PBEsol run on wurtzite HgSe finished: volume of the unit cell (4 atoms) = 115.0 Å³
PET-OMAD-S (machine-learned potential) run on NbHfCN in No. 123 finished: volume of the unit cell (Z = 1) = 45.01 Å³
PBEsol run on SnGe5N8 in No. 166 finished: volume of the unit cell (hexagonal axes) = 441.1 Å³, number of atoms in the cell = 42
r2SCAN+D3(BJ)-ATM run on Ag2SI4 in I4/m finished: volume of the unit cell (14 atoms) = 466.9 Å³, volume per atom = 33.35 Å³
MACE-MPA-0 (machine-learned potential) run on HfMnIrRh in F-43m finished: volume of the unit cell = 253.2 Å³, number of atoms in the cell = 16
r2SCAN+D3(BJ) run on C8H5ClN4 in No. 2 finished: volume of the unit cell (36 atoms) = 396.0 Å³
MACE-MPA-0 (machine-learned potential) run on Li2Mg2AsP in P-4m2 finished: volume of the unit cell = 113.8 Å³, number of atoms in the cell = 6, volume per atom = 18.97 Å³
rVV10 run on Hg5O2 in No. 2 finished: volume of the unit cell (Z = 1) = 147.8 Å³